First-principles data

Formula, Symmetry, Functional, Remark, Result
Au7Hg, Fm-3m, r2SCAN+rVV10, -, total spin moment 0.00 μB per formula unit
Li3Ga intermetallic, "P6_3/mmc, hexagonal", r²SCAN, -, total spin moment 0.00 μB per formula unit
As1 Ba2 O6 Y1, "Fm-3m, cubic", PBEsol, -, total spin moment per formula unit 0.00 μB
CrVO4 (chromium vanadium oxide), "Cmmm, orthorhombic", PBEsol, -, magnetic moment 2.97 μB per formula unit
MgAg2In intermetallic, "Fm-3m, cubic", r²SCAN, -, total magnetic moment per formula unit 0.00 μB
Sr2MnS4 (strontium manganese sulfide), "I4/mmm, tetragonal", PW91, another spin order may be lower, magnetic moment per formula unit 3.21 μB
Sr6Mn2Fe2O13 (strontium manganese iron oxide), "P4/mmm, tetragonal", r²SCAN, -, net magnetic moment 0.00 μB/formula unit
BaCaCu4O8 (barium calcium copper oxide), "Cmmm, orthorhombic", r²SCAN, -, net moment per formula unit 0.00 μB
Ga2VO4, P4122, r2SCAN+U+rVV10, -, net moment 0.00 μB/formula unit
Mg4PdCu intermetallic, "I422, tetragonal", r²SCAN, -, magnetic moment per formula unit 0.00 μB
Y4Mo4O11 (yttrium molybdenum oxide), "Pbam, orthorhombic", r2SCAN+rVV10, -, total spin moment 0.00 μB per formula unit
CaPbTi2O6, Amm2, PBEsol, -, total magnetic moment 0.00 μB per formula unit
Fe3Co2Pd, P4/mmm, PBEsol+SOC, another spin order may be lower, net moment 11.96 μB/formula unit
Cu2 Ge1 S1 Te3 Zn1, "Cm, monoclinic", HSE06+D3, -, magnetic moment 0.00 μB/formula unit
spinel AgInCr4S8, -, r²SCAN, -, net magnetic moment 12.00 μB per formula unit
NiCoS4 (nickel cobalt sulfide), "P2_1/c, monoclinic", r²SCAN, -, magnetic moment per formula unit 1.00 μB
Pu5Pb3 intermetallic, "I4/mcm, tetragonal", r²SCAN, -, total magnetic moment per formula unit 29.23 μB
TiNbO4 (titanium niobium oxide), "I-4m2, tetragonal", PBE, -, net moment per formula unit 0.67 μB
PuF3 (plutonium fluoride), "P6_3/m, hexagonal", HSE06, another spin order may be lower, net magnetic moment 5.0 μB/formula unit
NaNbO3 (sodium niobium oxide), "Pnma, orthorhombic", PBE, -, net magnetic moment 0.00 μB per formula unit
Sr2MnNbO6 (strontium manganese niobium oxide), "I4/m, tetragonal", r2SCAN+U, -, net magnetic moment per formula unit 0.00 μB
CdZnS2 (cadmium zinc sulfide), "I-42d, tetragonal", HSE06+D3, -, magnetic moment 0.00 μB per formula unit
Y2ZrBi2Se, P63/mmc, r²SCAN, the magnetic order is undecided, magnetic moment per formula unit 0.91 μB
YRuH3 (yttrium ruthenium hydride), "Cmcm, orthorhombic", r²SCAN, -, magnetic moment per formula unit 0.00 μB